| Compound | Symmetry | Method | Result |
|---|---|---|---|
| Ti3HfSi2C6 | P3m1, no. 156 | MACE-MPA-0 (machine-learned potential) | cell volume V 152.4 Å³; number of formula units Z 1 |
| RuFe2Sr3O9 | P4/mmm, no. 123 | r2SCAN+U | cell volume V (Z = 1) 179.4 Å³ |
| Ni2W3 | P4/mmm, no. 123 | vdW-DF-cx | cell volume V 136.8 Å³; number of formula units Z 2 |
| PbIn3Au6 | P-3m1, no. 164 | r2SCAN+rVV10 | cell volume V 432.4 Å³; number of formula units Z 2 |
| VNa3Br6 | C2, no. 5 | r2SCAN+U+rVV10 | cell volume V 557.0 Å³; number of atoms in the cell 20 |
| NbMoCN | P3m1 | PET-MAD-S 1.6 (machine-learned potential) | cell volume V (4 atoms) 43.46 Å³ |
| VAgLiF6 | P312, no. 149 | PBEsol | cell volume V 107.9 Å³; number of atoms in the cell 9 |
| NbTe2 | P-6m2, no. 187 | rVV10 | cell volume V (12 atoms) 333.6 Å³ |
| AlGa2AsTe3 | Cm, no. 8 | r2SCAN | cell volume V (14 atoms) 404.9 Å³ |
| In2CdMg2SiO8 | Cm, no. 8 | rSCAN | cell volume V (Z = 2) 333.2 Å³ |
| pyrite-type ZnSe2 | Pa-3 | PET-OMAD-S (machine-learned potential) | cell volume V (Z = 4) 242.8 Å³ |
| CuAu3 | Pmmn, no. 59 | PBEsol | cell volume V 125.8 Å³; number of formula units Z 2 |
| SnMgO3 | Cmcm, no. 63 | HSE06 | cell volume V 215.7 Å³; number of formula units Z 4; volume per atom 10.78 Å³ |
| In7Zn8TiP8S8 | R3m, no. 160 | B3LYP | cell volume V (hexagonal axes, Z = 3) 2294 Å³; volume per atom 23.90 Å³ |
| CoIrGeSi | Pmn21, no. 31 | r2SCAN | cell volume V (Z = 2) 108.3 Å³; volume per atom 13.54 Å³ |
| AgZn2Al6 | C2/c | r2SCAN | cell volume V 587.9 Å³; number of atoms in the cell 36 |
| TiSe2 | Fd-3m, no. 227 | MS0 | cell volume V (48 atoms) 1103 Å³ |
| La2NiGaSi2 | Imm2 | r2SCAN | cell volume V (12 atoms) 258.4 Å³ |
| Rb2N2F | C2/m, no. 12 | PET-MAD-S 1.6 (machine-learned potential) | cell volume V (10 atoms) 214.6 Å³; volume per atom 21.46 Å³ |
| ordered Sn0.5Si0.5O2 | I41/a, no. 88 | MACE-MPA-0+D3(BJ) (machine-learned potential) | cell volume V (24 atoms) 237.7 Å³ |
| Ca4K4AsP3 | Amm2, no. 38 | r2SCAN | cell volume V 765.8 Å³; number of formula units Z 2 |
| Ba2ScTaO6 | P4/mmm | PBEsol | cell volume V (10 atoms) 139.1 Å³; volume per atom 13.91 Å³ |
| Sn2Cu2Y | P4/nmm, no. 129 | HSE12s | cell volume V (Z = 2) 205.5 Å³ |
| TiPt | R-3m, no. 166 | PET-OMAD-S (machine-learned potential) | cell volume V (hexagonal axes) 91.15 Å³; number of formula units Z 3; volume per atom 15.19 Å³ |